When a Mg_La center in KLaS₂ (R3̄m, #166) is calculated with r2SCAN+rVV10 with HSE06 band edges, the number of unpaired electrons per defect of charge +3 is 0.00, the number of unpaired electrons per defect of charge +1 is 0.00, the number of unpaired electrons per defect of charge 0 is 1 and the number of unpaired electrons per defect of charge -1 is 0.00.
We ran r2SCAN with HSE06 band edges on a La_Ca center in ordered Ba₀.₅Ca₀.₅O (Pnma, #62) (remark: further charges may be stable) and found that its number of unpaired electrons per defect of charge +1 is 0.00 and its number of unpaired electrons per defect of charge 0 is 1.
We ran r2SCAN+rVV10 with HSE06 band edges on N on O's site in CaBr2·6H2O (P321) (site 3e at 0.3 0 0) and found that its number of unpaired electrons per defect of charge +1 is 0.00, its number of unpaired electrons per defect of charge 0 is 1 and its number of unpaired electrons per defect of charge -1 is 0.00.
When an Ag_Cd center in CdCl₃Rb (Pnma, #62) is calculated with r2SCAN+rVV10 with HSE06 band edges, the number of unpaired electrons per defect of charge 0 is 1 and the number of unpaired electrons per defect of charge -1 is 0.00.
We ran r2SCAN with HSE06 band edges on a Vac_Sr center in O₈Sr₆Ti (Fm3̄m, #225) and found that its number of unpaired electrons per defect of charge +1 is 1, its number of unpaired electrons per defect of charge 0 is 0.00, its number of unpaired electrons per defect of charge -1 is 1 and its number of unpaired electrons per defect of charge -2 is 0.00.
When O on P's site in GaAlP2 (R3m) (site 3a at 0 0 0.12) is calculated with r2SCAN with HSE06 band edges, the number of unpaired electrons per defect of charge +1 is 0.00, the number of unpaired electrons per defect of charge 0 is 1 and the number of unpaired electrons per defect of charge -1 is 0.00.
We ran r2SCAN with HSE06 band edges on Cu vacancy in 2H-CuAlO2 (P63/mmc) and found that its number of unpaired electrons per defect of charge 0 is 1 and its number of unpaired electrons per defect of charge -1 is 0.00.
When a Fᵢ center in FNSr₂ (Fd3̄m, #227) is calculated with r2SCAN with HSE06 band edges (remark: further charges may be stable), the number of unpaired electrons per defect of charge 0 is 1 and the number of unpaired electrons per defect of charge -1 is 0.00.
When a Gaᵢ center in ordered Ga₀.₇₅Al₀.₂₅P (I4̄2m, #121) is calculated with r2SCAN with HSE06 band edges, the number of unpaired electrons per defect of charge +3 is 0.00, the number of unpaired electrons per defect of charge +2 is 1 and the number of unpaired electrons per defect of charge +1 is 0.00.
When a N_S center in Mg₄SSe₂Te (P4̄m2, #115) is calculated with r2SCAN+rVV10 with HSE06 band edges (remark: further charges may be stable), the number of unpaired electrons per defect of charge 0 is 1 and the number of unpaired electrons per defect of charge -1 is 0.00.
We ran r2SCAN with HSE06 band edges on a Mo_Te center in MoO₆Te (R3̄, #148) and found that its number of unpaired electrons per defect of charge +3 is 1, its number of unpaired electrons per defect of charge +2 is 0.00 and its number of unpaired electrons per defect of charge 0 is 0.00.
We ran r2SCAN with HSE06 band edges on a Naᵢ center in B-O₅Ta₂ (remark: further charges may be stable) and found that its number of unpaired electrons per defect of charge +1 is 0.00 and its number of unpaired electrons per defect of charge 0 is 1.